Calculated properties

formula  space group  theory  remark  result
TaC(100) on BaO₂(001)  -  r2SCAN+rVV10  this method failed a lab check: work of separation  work per unit area to separate the interface into two free surfaces 1.31 J m⁻²
MgTiN₂  Pnma, No. 62  r2SCAN meta-GGA  -  magnitude of CQ(Ti) 11.2 MHz; frequency of the uppermost Ti NQR line 2.32 MHz
KInMo₂O₈  P3̄m1, No. 164  r2SCAN meta-GGA  -  calculated Eg 4.56 eV
Dy₂(SO₃)₂(SO₄)·2H₂O  C2/c, No. 15  r2SCAN shifted to the HSE06 gap  -  refractive index in the long-wavelength limit 1.68; high-frequency dielectric constant 2.81; real part of the complex refractive index at 589 nm 1.69; Δn (long-wavelength limit) 0.079; refractive-index anisotropy at 589 nm 0.084; Abbe value 61